Simulation summary

mackinawite (FeS) in P4/nmm was studied in r2SCAN+rVV10, where its electron effective mass for density of states calculations equals 2.7 m_0, its conduction band effective density of states N$_c$ at 300 K equals 1.1e+20 cm⁻³, its separation between the lowest conduction band and the next one of the same spin equals 0.29 eV, its hole effective mass m$_p$* equals 1.8 m_0, its hole density-of-states effective mass equals 3.4 m_0 and its N$_v$ at 300 K equals 1.5e+20 cm⁻³.